According to r2SCAN+U+rVV10, BrCl4CoFe (space group C2/m) has a molecular-field ordering temperature of 199 K, a Weiss temperature of -213 K, a width of the magnon spectrum of 31 meV and a max. magnon speed of 8.0 km/s.

According to r2SCAN+U, K2MnV4O12 (space group P21/c) has a molecular-field ordering temperature of 9.6 K and a Weiss temperature of 9.6 K.

At the r²SCAN level, the scandium indium iridium oxide Sc2InIrO8 (space group Cmmm) shows a molecular-field ordering temperature of 176 K, a Weiss temperature of 176 K and a width of the magnon spectrum of 110 meV.

At the r2SCAN+U level, NaV3(SO4)2(OH)6 (space group R-3m) shows a molecular-field ordering temperature of 89 K and a Weiss temperature of 89 K. When it is measured, the Curie-Weiss temperature is 53 K.

At the r²SCAN level, NaFeN (space group P21/c) shows a molecular-field ordering temperature of 1470 K, a Weiss temperature of -1980 K and a width of the magnon spectrum of 244 meV.

At the r²SCAN level, the V-Mn-Ni compound V6MnNi (space group Pm-3) shows a molecular-field ordering temperature of 234 K and a width of the magnon spectrum of 191 meV.

At the r2SCAN+U+rVV10 level, the cesium potassium manganese chloride CsKMn2Cl6 (space group C2/c) shows a molecular-field ordering temperature of 57 K and a Weiss temperature of -57 K.

According to r²SCAN, Sc6RhSn2 (space group P-62m) has a molecular-field ordering temperature of 311 K, a Weiss temperature of 311 K and a width of the magnon spectrum of 242 meV.

At the r2SCAN+U+rVV10 level, MnH2Cl2 (space group C2/m) shows a molecular-field ordering temperature of 11 K and a Weiss temperature of 11 K.

According to r²SCAN, Mn2NbTe3 (space group P21/m) has a molecular-field ordering temperature of 1580 K, a Weiss temperature of -1060 K, a width of the magnon spectrum of 727 meV, a max. magnon speed of 27 km/s and a velocity of the slowest spin waves of 5.1 km/s.

According to r²SCAN, the Cr-Rh-Ir compound Cr2RhIr (space group Pmm2) has a molecular-field ordering temperature of 1240 K and a Weiss temperature of -1320 K.

According to r²SCAN, GdCuO3 (space group R-3c) has a molecular-field ordering temperature of 966 K, a Weiss temperature of -27 K and a width of the magnon spectrum of 527 meV.